Calculated properties

Ta₄Mo₅ (I4/mmm, #139) by r2SCAN → main component Vzz of the EFG tensor at Ta -3.41 ×10²¹ V/m², ηQ(Ta) 0.61, Ta quadrupolar coupling constant CQ (absolute value) 262 MHz, highest ν_NQR(Ta) 53.8 MHz
Sr₃Al₂P₄ (C2/c, #15), P-on-Al antisite defect by r²SCAN with HSE06 band edges (remark: further charges may be stable) → full width at half maximum of the emission band at 300 K for electron capture at charge +2 0.38 eV
MgV₂O₂F₈ (C2/m, #12) by LDA → theoretical Eg^dir 3.222 eV
TiV3C2As2 (P3m1) by r2SCAN → plasma frequency 3.14 eV, r.m.s. Fermi speed 3.86 ×10⁵ m/s, electrical resistivity times electron MFP 20.2 ×10⁻¹⁶ Ω m², minimum plasma frequency 3.06 eV, ħω_p (max) 3.29 eV, ρλ product along the best axis 18.7 ×10⁻¹⁶ Ω m²
La2Lu3ZrGa4 (C222) by HSE06 → density of states within about 0.4 eV of the Fermi energy 0.698 states/eV per atom, highest phonon frequency at q = 0 for the cell used in the calculation 213.7 cm-1, alloy formation enthalpy from the I4/mmm parent compounds LaLu₂Ga₂ and LaZr₂Ga₂ 27.36 meV atom⁻¹
NaPbB₅O₉ (P2₁/c, #14), H interstitial, in the growth that favours it most by r²SCAN with HSE06 band edges → formation energy with the Fermi level at midgap 1.08 eV
ThSe₂(101) on top of tetragonal BaTiO₃(210), coincidence cell 3 by r²SCAN+rVV10 with HSE06 band edges → barrier height for holes going from the film to the substrate 2.31 eV, barrier height for electrons going from the substrate to the film 0.0728 eV
Pt₂Ag (Cmmm, #65) by MN12-L → density of states within about 0.4 eV of the Fermi energy 0.875 states/eV per atom
ordered Hf₀.₂₅Zr₀.₇₅O₂ (P1, #1), +0.75% biaxial strain in the (001) plane by r2SCAN → hole effective mass (harmonic mean over directions) 1.846 m_0, total energy per atom referenced to zero strain 1.585 meV atom⁻¹, ⟨σ∥⟩ (tension positive) 3.328 GPa
CeIrAl₄Ga₂ (P4/mmm, #123) by r2SCAN → a 4.221 Å, c 8.201 Å, density 6.590 g/cm^3, average distance from each atom to its closest neighbor 2.567 Å, minimum first-shell coordination distance d_min of Ce 3.212 Å, maximum distance from Ce to its first-shell neighbors 3.453 Å
zincblende ZnSe (F4̄3m, #216) by r2SCAN → constant-volume specific heat (Cv, 298 K) 0.328 kJ/(kg K)
Sr₂PdAlGa₂ (P6̄m2, #187) by PBEsol → average volume per atom 25 Å^3/atom
RbPtO6I (P312), +0.8% biaxial strain in the (11-20) plane by r2SCAN → a 5.213 Å, c 6.460 Å, density 5.535 g/cm^3, average distance from each atom to its closest neighbor 2.033 Å, minimum first-shell coordination distance d_min of Rb 2.887 Å, maximum distance from Rb to its first-shell neighbors 2.891 Å
hexagonal MnPtGa (P6₃/mmc, #194), Sn in dilute solid solution by r2SCAN (remark: it replaces Ga) → solution energy E_sol at solute saturation 0.45 eV, solute relaxation volume 8.1 Å³ per solute atom
SrMnN₂ (P2₁/c, #14) by r2SCAN → electron effective mass me* along the c direction 0.88 m_0, electron effective mass along b 1.0 m_0
KAuSe (Cmcm), Br on Se's site by DD-RSH-CAM → transition level (1+/1-) above Ev 1.87 eV, transition level (1+/1-) below Ec 1.62 eV